1. SrPbSn₂O₆ [#31]: DFT-PBE unit-cell volume 277.4 Å³, number of atoms in the cell 20, volume per atom 13.87 Å³
2. CaTi₂Se₄ [#12]: DFT-r2SCAN volume of the conventional unit cell 324.1 Å³, number of formula units Z 2
3. In₂AsAlSb₄ [#6]: DFT-r2SCAN unit-cell volume (Z = 1) 264.9 Å³
4. Sr₂SnSb₂ [#36]: MACE-MPA-0 (machine-learned potential) volume of the conventional unit cell (Z = 4) 704.6 Å³, volume per atom 35.23 Å³
5. ZrPdSn [P63mc]: AM05 unit cell volume (Z = 2) 117.5 Å³
6. Cr₂IrC [#160]: DFT-r2SCAN unit cell volume (hexagonal axes) 130.2 Å³, number of atoms in the cell 12, volume per atom 10.85 Å³
7. K₂SCl₆ [#12]: DFT-HSE06 conventional cell volume 480.7 Å³, number of formula units Z 2
8. SnGe₃ [#115]: rVV10 unit cell volume 110.0 Å³, number of atoms in the cell 4
9. V₂Nb₂O₇ [#12]: DFT-r2SCAN cell volume V 300.5 Å³, number of formula units Z 2
10. WTlOI₂Br₂ [#12]: rVV10 unit cell volume (14 atoms) 409.6 Å³
11. Ta3SbS6 [P6322]: DFT-r2SCAN conventional cell volume 405.0 Å³, number of formula units Z 2
12. tetragonal PbTiO₃: PET-OMat-S (machine-learned potential) (remark: doubtful: it relaxed to a cell whose proportions differ from the given one's by over 8%) unit cell volume (Z = 1) 70.22 Å³, volume per atom 14.04 Å³
13. Sc6Co3NiZn2 [I4mm]: N12 unit-cell volume (24 atoms) 381.8 Å³, volume per atom 15.91 Å³
14. MgZn₄O₅ [#119]: DFT-PBEsol unit-cell volume 236.9 Å³, number of formula units Z 2
15. tialite (Al₂TiO₅): rigid-ion Morse (force field) (remark: doubtful: it relaxed to a cell whose proportions differ from the given one's by over 8%) volume of the unit cell 327.3 Å³, number of formula units Z 4, volume per atom 10.23 Å³
16. CoRh₂Te₆ [#12]: r2SCAN+rVV10 conventional cell volume (Z = 2) 421.2 Å³, volume per atom 23.40 Å³
17. VPtS₂Se₂ [#164]: PBE+D3(BJ) volume of the unit cell (6 atoms) 112.1 Å³, volume per atom 18.68 Å³
18. Ac₂CuTcO₆ [#14]: DFT-r2SCAN unit cell volume 261.2 Å³, number of atoms in the cell 20
19. AuMnO2 [R-3m]: DFT-r2SCAN unit cell volume (hexagonal axes) 149.8 Å³, number of atoms in the cell 12
20. ZnWO3 [R-3c]: DFT-PBEsol cell volume V (hexagonal axes, Z = 6) 314.2 Å³
21. 1T-SnSe₂ [#164]: DFT (LDA) unit cell volume (Z = 1) 73.69 Å³
22. BaTi(PO₄)₂ [#12]: r2SCAN+rVV10 volume of the unit cell (Z = 2) 326.2 Å³, volume per atom 13.59 Å³
23. Hf4SSe7 [P3m1]: DFT (LDA) cell volume V (12 atoms) 274.7 Å³
24. Sc₂RuSn [#123]: DFT-r2SCAN unit cell volume 79.18 Å³, number of atoms in the cell 4, volume per atom 19.80 Å³
25. Zr₂NbC [#187]: HISS unit cell volume (8 atoms) 139.2 Å³
26. WMoS₄ [#187]: SevenNet-0+D3(BJ) (machine-learned potential) volume of the unit cell 103.0 Å³, number of atoms in the cell 6
27. CsNbS₃ [#221]: SevenNet-0 (machine-learned potential) cell volume V (Z = 1) 120.2 Å³
28. ScZrRh2SbTe [P-4m2]: r2SCAN+rVV10 unit cell volume (Z = 1) 123.1 Å³, volume per atom 20.52 Å³
29. SrMoF₆ [#148]: DFT-HSE06 volume of the conventional unit cell (hexagonal axes) 499.9 Å³, number of formula units Z 3, volume per atom 20.83 Å³
30. InAlWO₆ [#150]: r2SCAN+rVV10 cell volume (Z = 3) 291.3 Å³
31. AlYCu₂ [#225]: DFT-r2SCAN cell volume V (Z = 4) 265.5 Å³
32. AlInPSb [#8]: SevenNet-l3i5 (machine-learned potential) cell volume 446.5 Å³, number of formula units Z 4